Computed values

r²SCAN gives CdInAlSe4 in I-4 a volume of the unit cell (Z = 2) of 392.3 Å³.
GFN1-xTB (tight binding) gives HfTiZr2S8 in C222 a cell volume of 556.1 Å³ and a number of formula units Z of 2.
BEEF-vdW predicts that SrCuTeO6 in P-31c has a volume of the conventional unit cell of 256.9 Å³ and a number of atoms in the cell of 18.
HSE gives Sc3AlB in Pm-3m a volume of the unit cell (Z = 1) of 100.2 Å³.
HSE12s predicts that VRh3 in R-3m has a conventional cell volume (hexagonal axes) of 156.9 Å³, a number of atoms in the cell of 12 and a volume per atom of 13.07 Å³.
r²SCAN predicts that CaMgCu2P2 in P-3m1 has a cell volume (6 atoms) of 100.1 Å³.
HSE predicts that ScNiSi in Imma has a unit cell volume of 168.0 Å³ and a number of formula units Z of 4.
GGA-PBEsol predicts that Ce2O2S in P-3m1 has a volume of the conventional unit cell (5 atoms) of 88.05 Å³.
GGA-PBEsol predicts that Sc5AsO4 in Immm has a volume of the conventional unit cell of 253.4 Å³ and a number of formula units Z of 2.
GGA-PBE gives PbCdSe2 in R3m a volume of the unit cell (hexagonal axes, 12 atoms) of 418.4 Å³.
r²SCAN predicts that AuIn3As2Te2 in P-4m2 has a volume of the unit cell (8 atoms) of 247.3 Å³ and a volume per atom of 30.92 Å³.
PET-OMat-S (machine-learned potential) predicts that ordered Mg0.5Cd0.5Se in C2/m has a unit cell volume of 358.0 Å³ and a number of atoms in the cell of 16.
r²SCAN+rVV10 gives CsKNa2Se2 in P4mm a cell volume of 185.6 Å³, a number of formula units Z of 1 and a volume per atom of 30.94 Å³.
r²SCAN predicts that In2Al3GaN6 in Pm has a conventional cell volume of 145.4 Å³ and a number of atoms in the cell of 12.
vdW-DF predicts that RuIn3 in P4_2/mnm has a unit cell volume of 394.8 Å³ and a number of formula units Z of 4.
SevenNet-l3i5 (machine-learned potential) predicts that CsReF6 in R-3 has a unit cell volume (hexagonal axes) of 475.3 Å³ and a number of formula units Z of 3.